Computed values

scandium molybdenum silicide (Sc2Mo3Si4) (space group Pnma, No. 62)
functional: PET-MAD corrected by r2SCAN, by thermodynamic integration
heat of fusion by a potential corrected by DFT: 468.0 kJ/mol
change of volume on melting by a potential corrected by DFT: 10.0 %
melting point: 2360 K

hafnium boride (HfB12) (space group Fm-3m, No. 225)
functional: PET-MAD corrected by r2SCAN, by thermodynamic integration
heat of fusion by a potential corrected by DFT: 540 kJ/mol
change of volume on melting by a potential corrected by DFT: 9.7 %
melting point: 2225 K

K2NiF4-type Rb2ZnF4 (space group I4/mmm)
functional: PET-MAD corrected by r2SCAN, by thermodynamic integration
heat of fusion by a potential corrected by DFT: 77.0 kJ/mol
change of volume on melting by a potential corrected by DFT: 24.3 %
melting point: 839 K
lab value: melting point = 640 °C

Pt11In5 intermetallic (space group P2/m, No. 10)
functional: PET-MAD corrected by r2SCAN, by thermodynamic integration
heat of fusion by a potential corrected by DFT: 267 kJ/mol
change of volume on melting by a potential corrected by DFT: 7.8 %
melting point: 1181 K

NdNbO4 (space group C2/c)
functional: PET-OMat corrected by r2SCAN, by thermodynamic integration
heat of fusion by a potential corrected by DFT: 123.0 kJ/mol
change of volume on melting by a potential corrected by DFT: 9.6 %
melting point: 2100 K